First-principles data

According to r²SCAN+rVV10, La3HfAs4 (Cmmm) has a reflectance (450 nm) of 36 %, a reflectance (550 nm) of 37 %, a reflectance (633 nm) of 36 % and a reflectance (650 nm) of 36 %. According to r2SCAN, CoRu (Pmma) has an interband ε2 (3 eV) of 24 and an interband ε2 (5 eV) of 7.0. According to r2SCAN, Hf2N2S (Immm) has a computed least direct gap with spin-orbit coupling of 2.48 eV. According to PBEsol+DMFT, Cu<sub>2</sub>InFeSe<sub>4</sub> (I-42m) has a largest lasting moment of a d shell in the paramagnet of 3.191 μB and a largest instantaneous moment of a d shell of 3.289 μB. At the HSE06+SOC level, holes in CaPd(BO<sub>3</sub>)<sub>2</sub> (R-3) shows a Seebeck coefficient at 600 K (doping 1e+18 per cm³) of 830 μV/K, a Seebeck coefficient at 600 K (doping 1e+19 per cm³) of 632 μV/K, a Seebeck coefficient at 600 K (doping 1e+20 per cm³) of 434 μV/K and a Seebeck coefficient at 600 K (doping 1e+21 per cm³) of 237 μV/K. At the r²SCAN+rVV10 level, a-Sn<sub>10</sub>As<sub>50</sub>Sb<sub>7</sub>Te<sub>33</sub> (remark: a learned potential made the glass) shows a density of 5.56 g/cm³. According to r2SCAN, the (101) surface of FeCo<sub>2</sub>Ge<sub>2</sub> (Pmma) (outermost layer half a layer of Ge, subsurface Ge and Co) has a work function of 4.73 eV. According to r²SCAN+rVV10, Nd2Se5U (Pnma) has an electron density of states mass of 1.2 m_e, an effective density of conduction states at 300 K of 3.1e+19 per cm³, a distance to the next conduction band of its spin of 0.29 eV, a hole mass of 1.8 m_e, a hole density of states mass of 2.7 m_e and an effective density of valence states at 300 K of 1.1e+20 per cm³.